DFT results

Y₂CuGaGe₂ (#25) by r2SCAN => bulk modulus 92 GPa
Mn₃Rh₄Sn (#139) by r2SCAN => Drude plasma frequency 4.09 eV, rms band velocity at the Fermi level 4.52 ×10⁵ m/s, product of resistivity and mean free path 15.8 ×10⁻¹⁶ Ω m², lowest plasma frequency ωp 3.97 eV, ωp,max 4.15 eV, figure of merit ρλ along the optimal transport axis 15.7 ×10⁻¹⁶ Ω m²